Computed values

Sr2RuFeO6 (space group C2/m) by HSE06 => unit cell volume (20 atoms) 240.3 Å³, volume per atom 12.02 Å³
orthorhombic Pd2 Pt6 Rh1 (space group Immm) by PBE => unit cell volume 276.7 Å³, number of atoms in the cell 18
Chevrel-phase CuMo₆Se₈ by r2SCAN => unit-cell volume (hexagonal axes, 45 atoms) 925.2 Å³
monoclinic Al2 Ga1 In1 O6 (space group Cm) by MACE-MPA-0 (machine-learned potential) => unit-cell volume 225.6 Å³, number of atoms in the cell 20
In2AlPSb2 (space group I-4m2) by LDA => unit-cell volume (12 atoms) 345.7 Å³, volume per atom 28.81 Å³
TiBi (space group Fm-3m) by MACE-MPA-0 (machine-learned potential) => volume of the conventional unit cell (Z = 4) 187.3 Å³, volume per atom 23.41 Å³
orthorhombic Ga1 Ni2 Y2 (space group Immm) by PET-OMat-S (machine-learned potential) => conventional cell volume (10 atoms) 186.1 Å³
orthorhombic Ga5 Sn1 (space group Cmmm) by HSE06 (remark: doubtful: it relaxed to a cell whose proportions differ from the given one's by over 8%) => unit-cell volume (Z = 2) 241.3 Å³
Ti3Fe4Ga (space group P4/mmm) by PBEsol => cell volume V (8 atoms) 97.07 Å³
monoclinic Pt1 V4 (space group C2/m) by r²SCAN+rVV10 => conventional cell volume 134.0 Å³, number of formula units Z 2
trigonal Br7 S1 Ti3 (space group P3m1) by r²SCAN+rVV10 => cell volume V 278.2 Å³, number of formula units Z 1
Nb3W3C5 (space group Cm) by PBEsol => unit-cell volume 251.1 Å³, number of formula units Z 2
trigonal Al1 Ga5 N4 Sb2 (space group P3m1) by r2SCAN => unit-cell volume 200.1 Å³, number of formula units Z 1, volume per atom 16.67 Å³
cubic Ag1 Ca1 Cu1 La1 (space group F4̄3m) by PET-OMat-S (machine-learned potential) => conventional cell volume (Z = 4) 401.5 Å³
BaHBr2 (space group P2/m) by r²SCAN+D4 => volume of the conventional unit cell (Z = 2) 230.3 Å³
tetragonal Ir5 Sn2 (space group P4/mmm) by PBEsol => conventional cell volume 117.9 Å³, number of formula units Z 1, volume per atom 16.84 Å³
InGa5Te3Se3 (space group Cm) by r²SCAN+D3(BJ) => unit-cell volume (24 atoms) 686.7 Å³
rhombohedral Bi2 Se2 Te1 (space group R3m) by rev-vdW-DF2 => unit cell volume (hexagonal axes, Z = 3) 462.0 Å³
wurtzite InP (space group P6₃mc) by AM05 => volume of the conventional unit cell 103.8 Å³, number of formula units Z 2, volume per atom 25.94 Å³
orthorhombic Mg3 O2 S1 (space group Immm) by r²SCAN+rVV10 => cell volume (Z = 2) 148.9 Å³
Hf2NbC3 (space group P-3m1) by r2SCAN => unit cell volume (6 atoms) 72.18 Å³
LiRhAl2 (space group Fm-3m) by PBE => cell volume (16 atoms) 221.4 Å³, volume per atom 13.84 Å³
cubic Cd1 Hf1 Pd2 (space group Fm3̄m) by HSE06 => cell volume (16 atoms) 278.7 Å³, volume per atom 17.42 Å³
TbPdAs2 (space group P4/nmm) by r2SCAN => unit cell volume 156.8 Å³, number of atoms in the cell 8
rhombohedral Ag1 N2 Ta1 (space group R3̄m) by PET-OMAD-S (machine-learned potential) => conventional cell volume (hexagonal axes, Z = 3) 146.3 Å³
Pd4Zn2GaSn (space group P4/mmm) by GAM => conventional cell volume (8 atoms) 126.7 Å³, volume per atom 15.84 Å³
orthorhombic Cl2 Li5 P1 S4 (space group Amm2) by r2SCAN => unit cell volume 441.6 Å³, number of atoms in the cell 24, volume per atom 18.40 Å³
tetragonal Hf1 O6 Sn3 (space group P4/mmm) by optB88-vdW => unit cell volume 140.8 Å³, number of atoms in the cell 10
orthorhombic Hg4 Mg1 Te5 (space group Imm2) by MACE-MPA-0+D3(BJ) (machine-learned potential) => unit-cell volume (20 atoms) 698.4 Å³, volume per atom 34.92 Å³
trigonal Au5 Cu1 Se3 (space group P3̄m1) by r²SCAN+rVV10 => cell volume 423.2 Å³, number of atoms in the cell 18
antiperovskite Sr₃GeO (space group Pnma) by r2SCAN => unit cell volume 515.8 Å³, number of formula units Z 4, volume per atom 25.79 Å³
tetragonal Al2 Ca1 S4 (space group P4̄2m) by HSE06 => cell volume V 174.7 Å³, number of formula units Z 1